Pd₂AlCu [No. 123], superlattice, 1/1 stacking by rev-vdW-DF2 => density of states within about 0.4 eV of the Fermi level 0.212 states/eV per atom